When potassium mercury fluoride (K₂HgF₅) (P4/mmm) is calculated with r2SCAN, the unit-cell volume (Z = 1) is 154.5 Å³. When NbAsS (Immm) is calculated with HSE06, the unit-cell volume is 206.2 Å³ and the number of atoms in the cell is 12. When intermetallic MnIr₃Al₂ (P-3m1) is calculated with r2SCAN, the unit-cell volume (Z = 1) is 81.72 Å³. We ran PET-OMat-S (machine-learned potential) on Pd4Ni3Sn2 (C2/m) and found that its unit-cell volume is 267.2 Å³ and its number of formula units Z is 2. We ran r2SCAN on calcium silver tungsten sulfide (CaAg₂WS₄) (Pca2₁) and found that its unit-cell volume (Z = 8) is 1373 Å³. We ran r2SCAN+rVV10 on InSnSbS (R3m) and found that its unit-cell volume (hexagonal axes) is 361.7 Å³ and its number of atoms in the cell is 12. We ran r2SCAN on intermetallic YCu₄Zn₂ (I4/mmm) and found that its unit-cell volume (14 atoms) is 202.2 Å³. We ran HSE06 on intermetallic MnPbAl₂ (I4/mmm) and found that its unit-cell volume is 160.1 Å³ and its number of formula units Z is 2. We ran rev-vdW-DF2 on NbS₂ (niobium disulfide) (R-3m) and found that its unit-cell volume (hexagonal axes) is 175.8 Å³ and its number of formula units Z is 3. We ran r2SCAN on Ba2Gd2Si4O13 (C2/c) and found that its unit-cell volume (Z = 4) is 1150 Å³. When wurtzite HgSe (P63mc) is calculated with PBEsol (remark: doubtful), the unit-cell volume is 116.4 Å³ and the number of atoms in the cell is 4. We ran r2SCAN+rVV10 on Tl2AgNbS4 (Fddd) and found that its unit-cell volume is 1700 Å³ and its number of formula units Z is 8. We ran r2SCAN on manganese tin germanide (Mn₃Sn₂Ge) (P6/mmm) and found that its unit-cell volume is 108.1 Å³ and its number of formula units Z is 1. When Zn3O2S (P3) is calculated with r2SCAN+rVV10, the unit-cell volume is 1017 Å³, the number of atoms in the cell is 72 and the volume per atom is 14.12 Å³. We ran r2SCAN on Ba9Te2Se (C2/m) and found that its unit-cell volume (Z = 2) is 1382 Å³. When niobium selenide (Nb₂Se₅) (Pbam) is calculated with MACE-MPA-0 (machine-learned potential), the unit-cell volume is 416.7 Å³ and the number of atoms in the cell is 14.